Computed values

r2SCAN gives Hg2Zn3S2Se3 (space group R3m) (remark: without LO-TO splitting) a maximum zone-center phonon frequency (no LO-TO splitting) of 316 cm^-1.

PBEsol predicts that Cl₆Na₂SnZn (space group R3) (remark: without LO-TO splitting) has a maximum zone-center phonon frequency (no LO-TO splitting) of 256 cm^-1.

SevenNet-l3i5 (machine-learned potential) predicts that H₂Na₂SSe (space group Pm) (remark: doubtful: it relaxed to a cell whose proportions differ from the given one's by over 8%; without LO-TO splitting) has a maximum zone-center phonon frequency (no LO-TO splitting) of 2552 cm^-1.

PBEsol predicts that Ru₃Si₄W (space group R3) (remark: without LO-TO splitting) has a maximum zone-center phonon frequency (no LO-TO splitting) of 435 cm^-1.